Calculated properties

RuAu2O5 [I4mm] by r2SCAN+D3(BJ) => unit cell volume (16 atoms) 230.5 Å³
CuSiPSe [R3m] by r2SCAN+rVV10 => unit cell volume (hexagonal axes) 228.4 Å³, number of atoms in the cell 12
Hf3Cu4Ge2 [P-62m] by LDA => unit cell volume 132.3 Å³, number of formula units Z 1, volume per atom 14.70 Å³
C9H16N2O3 [P-1] by r2SCAN+rVV10 => unit cell volume 483.6 Å³, number of formula units Z 2
AlSiNSeF2 [C2] by r2SCAN+rVV10 => unit cell volume 1429 Å³, number of formula units Z 16
Na2ZnSiS4 [Pc] by r2SCAN+rVV10 => unit cell volume (16 atoms) 343.0 Å³, volume per atom 21.44 Å³
In(SeO4)(OH) [P212121] by HSE06+D3 => unit cell volume 392.0 Å³, number of atoms in the cell 32
InPS [P21/m] by PBEsol => unit cell volume 119.7 Å³, number of formula units Z 2, volume per atom 19.95 Å³